Calculated properties

Within PET-OMAD-S (machine-learned potential), cadmium zinc sulfide (CdZn4S5) (R3m, No. 160) is found to have a unit cell volume (hexagonal axes) of 607.7 Å³, a number of formula units Z of 3 and a volume per atom of 20.26 Å³. MnFe2Co3 (Cmmm) was studied in PBEsol, where its cell volume V (Z = 2) equals 130.7 Å³. Within r2SCAN0, O1 Pb2 S1 Sr6 (Fm-3m, No. 225) is found to have a volume of the unit cell of 1251 Å³ and a number of formula units Z of 4. Within PBEsol, C14 ZrMn2 is found to have a volume of the conventional unit cell of 165.4 Å³ and a number of atoms in the cell of 12. As1 Te2 Zn3 (P6_3mc, No. 186) was studied in r2SCAN+rVV10, where its unit-cell volume equals 309.5 Å³, its number of formula units Z equals 2 and its volume per atom equals 25.79 Å³. ordered Mg0.5Cd0.5Se (I-42d, No. 122) was studied in BEEF-vdW, where its unit cell volume (16 atoms) equals 460.1 Å³ and its volume per atom equals 28.76 Å³. Within r2SCAN+rVV10, rubidium silver rhodium fluoride (Rb2AgRhF6) (Fm-3m, No. 225) is found to have a volume of the conventional unit cell (Z = 4) of 640.0 Å³. Within AM05, vanadium boride (VB4) (Immm, No. 71) is found to have a volume of the unit cell of 76.95 Å³, a number of atoms in the cell of 10 and a volume per atom of 7.695 Å³. Within rVV10, A15 V3Pb is found to have a cell volume V of 129.0 Å³ and a number of formula units Z of 2. ScInN2 (C2) was studied in PET-OMat-S+D3(BJ) (machine-learned potential), where its unit-cell volume equals 287.7 Å³ and its number of atoms in the cell equals 24. monoclinic Cu2SiS3 was studied in PET-MAD-S 1.6 (machine-learned potential), where its unit-cell volume (Z = 4) equals 418.5 Å³ and its volume per atom equals 17.44 Å³. Hf1 Na2 O6 Te1 (P-31c, No. 163) was studied in r2SCAN, where its cell volume V equals 271.8 Å³, its number of atoms in the cell equals 20 and its volume per atom equals 13.59 Å³. Within BEEF-vdW, Li7Mg4Rh11Ga22 (C2/m) is found to have a unit-cell volume of 1309 Å³ and a number of formula units Z of 2. Within HSE06, C1 Mo2 N4 Ta3 (P3m1, No. 156) is found to have a cell volume (Z = 1) of 104.4 Å³. Within SevenNet-0 (machine-learned potential), Fe2PtPd (Pmmm) is found to have a cell volume V (4 atoms) of 55.29 Å³ and a volume per atom of 13.82 Å³. Within r2SCAN, titanium aluminum silicide (Ti2AlSi3) (Amm2, No. 38) is found to have a volume of the unit cell of 174.4 Å³, a number of atoms in the cell of 12 and a volume per atom of 14.53 Å³. Within r2SCAN, Zr5Zn (P-62m) is found to have a cell volume of 131.0 Å³ and a number of formula units Z of 1. Sr3CuAg2As3 (R32) was studied in HSE12s, where its cell volume (hexagonal axes) equals 665.7 Å³ and its number of atoms in the cell equals 27. Within r2SCAN, SrCaSnPbTe4 (P2/m) is found to have a cell volume V (8 atoms) of 278.0 Å³. Within r2SCAN, B2 La1 Mo2 N1 (I4/mmm, No. 139) is found to have a unit cell volume (Z = 2) of 163.4 Å³. Sr2PbTiO6 (P4/mmm) was studied in AM05, where its cell volume V (Z = 1) equals 137.1 Å³. Within PBEsol, WPtNi2 (I-4m2) is found to have a volume of the unit cell (8 atoms) of 101.8 Å³. Within r2SCAN, strontium oxide (Sr5O4) (I4/mmm, No. 139) is found to have a volume of the conventional unit cell (18 atoms) of 411.8 Å³ and a volume per atom of 22.88 Å³. Within PBEsol, MoMnCu6 (P-6m2) (remark: not the ground state) is found to have a unit-cell volume (Z = 1) of 98.16 Å³. rhombohedral potassium iodate was studied in r2SCAN, where its unit cell volume (hexagonal axes, Z = 3) equals 268.1 Å³. Within r2SCAN, Ba2 Ge1 O6 Ti1 (P4/mmm, No. 123) is found to have a unit cell volume (10 atoms) of 123.8 Å³. Cu2CoSnSe4 (copper cobalt tin selenide) (I-42m, No. 121) was studied in r2SCAN, where its unit cell volume (Z = 2) equals 362.1 Å³. 1T-SnSSe was studied in rev-vdW-DF2, where its unit-cell volume equals 73.88 Å³ and its number of atoms in the cell equals 3. barium manganese molybdenum oxide (Ba24MnMo7O48) (P1, No. 1) was studied in r2SCAN, where its unit-cell volume equals 1287 Å³, its number of atoms in the cell equals 80 and its volume per atom equals 16.09 Å³. Within r2SCAN, ordered Ba0.4Sr0.6 (R-3m, No. 166) is found to have a unit-cell volume (hexagonal axes, 15 atoms) of 913.4 Å³ and a volume per atom of 60.89 Å³. Within PBEsol, Na8Mo2N4S3O (P1) is found to have a unit cell volume (18 atoms) of 339.4 Å³ and a volume per atom of 18.86 Å³. Within MACE-MPA-0 (machine-learned potential), C5 Nb1 Si4 (P3m1, No. 156) is found to have a cell volume (Z = 1) of 113.6 Å³.